First-principles data

According to r2SCAN meta-GGA, PrSn2 (space group Cmmm) (remark: 4f levels left out) has a theoretical Eg^SOC of 0.00 eV.

At the r2SCAN+U level, WFeBaKO5F (space group Imm2, No. 44) shows a maximum on-site magnetic moment of 3.49 Bohr magnetons, a magnetisation μ0M of 0.00 T and an energy by which FM order is favored over the best competing order of -4 meV per magnetic atom.

According to r2SCAN meta-GGA, the calcium zinc manganese nitride CaZnMn2N4 (space group R3m, No. 160) has a density ρ of 5.42 g/cc, a signed distance to the hull of all other phases (positive above) of 71 meV per atom and a cohesive energy Ec of 4.19 eV/atom.

At the r2SCAN meta-GGA level, Y2BaGe3O10 (space group P2_1/m, No. 11) (remark: without LO-TO splitting) shows a maximum zone-center phonon frequency (no LO-TO splitting) of 855 cm⁻¹.

At the r2SCAN+rVV10 level, La4PtPTe2 (space group P2/m) shows a single-crystal elastic constant C44 of 39.7 GPa, a single-crystal elastic constant C55 of 31.7 GPa, a single-crystal elastic constant C66 of 24.1 GPa, a single-crystal elastic constant C15 of -0.6 GPa, a single-crystal elastic constant C25 of 9.6 GPa and a single-crystal elastic constant C35 of 5.2 GPa.

At the r2SCAN meta-GGA level, Ni5PdPt4 intermetallic (space group P4/mmm, No. 123) shows a heat of formation of -0.10 eV/atom.

According to r2SCAN meta-GGA, Zr4CoZn3 (space group P4/mmm) has a bulk elastic modulus of 118 GPa.

According to DFT (PBEsol), the lutetium tantalum selenide LuTaSe4 (space group C2/c, No. 15) has a theoretical Eg of 0.00 eV.

At the r2SCAN meta-GGA level, the hafnium cobalt germanide HfCoGe2 (space group P4/nmm, No. 129) shows a heat of formation of -0.43 eV/atom.

At the HSE06 + SOC level, electron carriers in AgCaSeF (space group P4/nmm, No. 129) shows a Seebeck coefficient α for a doping density of 1e+18/cm³ at 300 K of -336 uV/K, a Seebeck coefficient α for a doping density of 1e+19/cm³ at 300 K of -155 uV/K and a Seebeck coefficient α for a doping density of 1e+20/cm³ at 300 K of -44 uV/K.

According to r2SCAN + SOC, chromium monogermanide (space group P2_13, No. 198) has a magnetocrystalline anisotropy constant of 0.51 MJ/m³ and a magneto-crystalline anisotropy energy E_MCA of 0.093 meV per magnetic atom.

At the r2SCAN meta-GGA level, Dy3FeGaS7 (space group P63) shows a single-crystal elastic constant C11 of 111 GPa, a single-crystal elastic constant C12 of 44.1 GPa, a single-crystal elastic constant C13 of 46.6 GPa, a single-crystal elastic constant C33 of 111 GPa and a single-crystal elastic constant C44 of 37.6 GPa.

According to r2SCAN meta-GGA, the potassium protactinium titanium oxide KPaTiO5 (space group C2/c, No. 15) has an energy above the ground-state hull of 34 meV per atom, a cohesive energy Ec of 6.60 eV/atom, a density ρ of 4.92 g/cc and a heat of formation with spin-orbit effects included of -3.355 eV/atom.

According to r2SCAN meta-GGA, Sr3YIr8 (space group R3m) has a resistivity–mean free path product along the worst axis of 22.4 ×10⁻¹⁶ Ω m² and a current spin polarisation P of 27 %.

At the r2SCAN+U level, the strontium iron technetium oxide Sr2FeTcO6 (space group I4/m, No. 87) shows an average volume per atom of 12.1 Å³/atom.

At the r2SCAN meta-GGA level, Cs4NaAu3 intermetallic (space group Pmm2, No. 25) shows an average QTAIM charge of Cs of 0.65 e, an average QTAIM charge of Na of 0.18 e and an average QTAIM charge of Au of -0.92 e.